r2SCAN gives samarium gallium garnet (Sm$_{3}$Ga$_{5}$O$_{12}$) a vibrational free energy at 50 K of 66 meV/atom, a vibrational free energy at 100 K of 64 meV/atom, a vibrational free energy at 200 K of 56 meV/atom, a vibrational free energy at 298 K of 40 meV/atom, a vibrational free energy at 600 K of -45 meV/atom and a vibrational free energy at 1000 K of -213 meV/atom.
r2SCAN+rVV10 gives orthorhombic Ge$_{2}$SeS (Pmc2$_{1}$) a vibrational free energy at 50 K of 28 meV/atom, a vibrational free energy at 100 K of 24 meV/atom, a vibrational free energy at 200 K of 2 meV/atom, a vibrational free energy at 298 K of -31 meV/atom, a vibrational free energy at 600 K of -173 meV/atom and a vibrational free energy at 1000 K of -422 meV/atom.
r2SCAN gives L12 VIr$_{3}$ a vibrational free energy at 50 K of 30 meV/atom, a vibrational free energy at 100 K of 26 meV/atom, a vibrational free energy at 200 K of 8 meV/atom, a vibrational free energy at 298 K of -21 meV/atom, a vibrational free energy at 600 K of -154 meV/atom and a vibrational free energy at 1000 K of -390 meV/atom.
r2SCAN predicts that LiFeAs (P4/nmm) has a vibrational free energy at 50 K of 39 meV/atom, a vibrational free energy at 100 K of 36 meV/atom, a vibrational free energy at 200 K of 22 meV/atom, a vibrational free energy at 298 K of -3 meV/atom, a vibrational free energy at 600 K of -119 meV/atom and a vibrational free energy at 1000 K of -333 meV/atom.
r2SCAN predicts that monoclinic Na$_{2}$CeS$_{3}$ (C2/m) has a vibrational free energy at 50 K of 31 meV/atom, a vibrational free energy at 100 K of 28 meV/atom, a vibrational free energy at 200 K of 10 meV/atom, a vibrational free energy at 298 K of -19 meV/atom, a vibrational free energy at 600 K of -151 meV/atom and a vibrational free energy at 1000 K of -385 meV/atom.
r2SCAN+rVV10 predicts that SrLaAsSe (R3m) has a vibrational free energy at 50 K of 22 meV/atom, a vibrational free energy at 100 K of 17 meV/atom, a vibrational free energy at 200 K of -8 meV/atom, a vibrational free energy at 298 K of -44 meV/atom, a vibrational free energy at 600 K of -198 meV/atom and a vibrational free energy at 1000 K of -463 meV/atom.
r2SCAN predicts that L1₁-ordered PtCu has a vibrational free energy at 50 K of 26 meV/atom, a vibrational free energy at 100 K of 21 meV/atom, a vibrational free energy at 200 K of 0.0 meV/atom, a vibrational free energy at 298 K of -33 meV/atom, a vibrational free energy at 600 K of -178 meV/atom and a vibrational free energy at 1000 K of -430 meV/atom.
r2SCAN gives orthorhombic Al$_{2}$SnO$_{4}$ (Ama2) a vibrational free energy at 50 K of 78 meV/atom, a vibrational free energy at 100 K of 76 meV/atom, a vibrational free energy at 200 K of 68 meV/atom, a vibrational free energy at 298 K of 52 meV/atom, a vibrational free energy at 600 K of -29 meV/atom and a vibrational free energy at 1000 K of -189 meV/atom.